{"formula": "intermetallic CoNiCu2", "sg": "P3m1, #156", "xc": "PBE", "remark": "another spin order may be lower", "total magnetic moment [μB/formula unit]": 1.86}
{"formula": "InTaN2", "sg": "P-6m2", "xc": "r²SCAN", "total magnetic moment [μB/formula unit]": 0.25}
{"formula": "yttrium copper selenide YCu3Se3", "sg": "R-3, #148", "xc": "r²SCAN", "total magnetic moment [μB/formula unit]": 0.00}
{"formula": "CsFeGaF6", "sg": "P312", "xc": "r²SCAN", "remark": "another spin order may be lower", "total magnetic moment [μB/formula unit]": 4.00}